According to DFT-r2SCAN, tetragonal Pt [I4/mmm, #139] has an energy above hull (E_hull) of 0.0 meV atom⁻¹, a cohesive energy of 5.68 eV atom⁻¹, an electronic density of states at the Fermi level N(EF) of 1.07 per eV per atom, a Sommerfeld parameter γ from the bare DOS at EF of 2.52 mJ/(mol K²) and a mass density of 20.93 g/cm3. When Pt (Fm-3m) is measured, the Sommerfeld coefficient is 6.82 mJ/(mol K²). When Pt (cubic, Fm-3m) is measured, the density is 21.5 g/cm³ (298 K). When Pt (fcc, Fm-3m) is measured, the cohesive energy is 564 kJ/mol (0 K).
At the DFT-r2SCAN level, tetragonal BaCrS2 [P4/nmm, #129] shows a vibrational entropy at 50 K of 17.6 J/(mol K), a vibrational entropy at 100 K of 50.0 J/(mol K), a vibrational entropy at 200 K of 102.4 J/(mol K), a vibrational entropy at 298 K of 138.0 J/(mol K), a vibrational entropy at 600 K of 205.2 J/(mol K) and a vibrational entropy at 1000 K of 255.6 J/(mol K).
According to r²SCAN+U, harmonic, tetragonal Pt2TiO6 [P4_2/mnm, #136] has an ω_upper/ω_lower of the lowest-lying phonon gap (r2SCAN+U, 1 if none) of 1.35, a zero-point vibrational energy (ZPVE) calculated with r2SCAN+U of 76.7 meV atom⁻¹ and a r2SCAN+U vibrational entropy S_vib at 298 K of 148.5 J/(mol K).
At the DFT-r2SCAN level, orthorhombic-II HfO2 shows a molar heat capacity at constant volume at 50 K of 8.7 J/(mol K), a molar heat capacity at constant volume at 100 K of 21.9 J/(mol K), a molar heat capacity at constant volume at 200 K of 43.2 J/(mol K), a molar heat capacity at constant volume at 298 K of 55.5 J/(mol K), a molar heat capacity at constant volume at 600 K of 68.7 J/(mol K) and a molar heat capacity at constant volume at 1000 K of 72.6 J/(mol K). Measurements on HfO2 (phase not stated) find a heat capacity of 60.3 J/(mol K) (298 K).